Simulation summary

At the DFT (r2SCAN) level, the Ru 3d core level of Ba4MnRuO8 (Cmmm) (reference: ruthenium, in space group 194) shows an initial-state core-level shift of 2.13 eV. At the DFT (r2SCAN) level, Sc2Ag2In (P4/mbm) shows a cell volume per atom of 20.6 Å^3/atom. At the DFT (r2SCAN) level, Ba2NiGe3 (Fmmm) shows a C11 of 112 GPa, a C12 of 24.3 GPa, a C13 of 37.5 GPa, a C22 of 91.9 GPa, a C23 of 21.6 GPa and a C33 of 112 GPa. According to DFT (r2SCAN), Pr5Tl3 (I4/mcm) has a total magnetic moment μ_tot excluding 4f electrons of 0.45 μB per formula unit, a magnetization excluding 4f moments of 0.020 T and a percent spin polarization at the Fermi level excluding 4f moments of 18. According to hybrid DFT (HSE06), a substitutional Mg dopant in C (Fd-3m) has a (+/0) CTL above the VBM of 1.42 eV, a (+/0) CTL below the CBM of 3.88 eV, a (0/−) CTL above the VBM of 2.13 eV, a (0/−) CTL below the CBM of 3.17 eV, a (−/2−) CTL above the VBM of 3.00 eV and a (−/2−) CTL below the CBM of 2.30 eV. At the DFT (r2SCAN) level, Ca2PtO4 (Pbam) shows a Fröhlich α (electrons) of 2.13, an electron polaron binding energy E_p of 128 meV, a polaron effective mass m*_p (electron) of 1.9 m_0 and a ⟨ħω_LO⟩ of 59 meV. According to r2SCAN+U, BaSrInWO6 (C2/c) has a pressure derivative of the band gap of -8.7 meV/GPa, a calculated volume deformation potential of the band gap a_V of 1.38 eV, a calculated dE_g^dir/d ln V of 1.36 eV, a d ln M/d ln V of 0.27 and a bulk modulus of 158 GPa. At the DFT (r2SCAN) level, ordered Ta0.5Nb0.5C (R-3m) shows a shear modulus μ of 224 GPa and a Young modulus of 546 GPa. According to DFT (r2SCAN), a (11-21)-oriented surface of ErCuIn (P-62m) (outermost layer 2 Cu, subsurface 2 Er) has an electron work function of 3.56 eV. At the DFT (r2SCAN) level, a neutral Ir vacancy defect in ullmannite-type IrSbS (Ir-rich growth conditions) shows an E_form of 3.60 eV. At the DFT (r2SCAN) level, Mn3Ta2S8 (Pbam) shows a d ln M/d ln V of 0.29 and a bulk modulus of 23.8 GPa. According to r2SCAN+rVV10 with HSE06 band edges, Si-site P in Ag2CdSiTe4 (I-42m) has a (+/0) CTL above the VBM of 0.53 eV, a (+/0) CTL below the CBM of 0.58 eV, a (0/−) CTL above the VBM of 0.93 eV and a (0/−) CTL below the CBM of 0.18 eV.